Hf₂ReB₂ (P4/mbm) | r²SCAN | spin polarisation of the current, negative for the minority spin: 0.00 % | lowest plasma frequency of any direction: 3.00 eV | highest plasma frequency of any direction: 5.41 eV | resistivity times mean free path: 19.6 10⁻¹⁶ Ω m² | resistivity times mean free path, along the best axis: 10.7 10⁻¹⁶ Ω m² | resistivity times mean free path, along the worst axis: 33.8 10⁻¹⁶ Ω m²
ZrCr₂ (I4₁/amd) | r²SCAN | spin polarisation of the current, negative for the minority spin: 0.00 % | lowest plasma frequency of any direction: 2.64 eV | highest plasma frequency of any direction: 2.93 eV | resistivity times mean free path: 17.5 10⁻¹⁶ Ω m² | resistivity times mean free path, along the best axis: 15.1 10⁻¹⁶ Ω m² | resistivity times mean free path, along the worst axis: 19.0 10⁻¹⁶ Ω m²
YNiGa4 (Cmcm) | r²SCAN | spin polarisation of the current, negative for the minority spin: 0.00 % | lowest plasma frequency of any direction: 3.59 eV | highest plasma frequency of any direction: 5.45 eV | resistivity times mean free path: 16.3 10⁻¹⁶ Ω m² | resistivity times mean free path, along the best axis: 13.2 10⁻¹⁶ Ω m² | resistivity times mean free path, along the worst axis: 25.4 10⁻¹⁶ Ω m²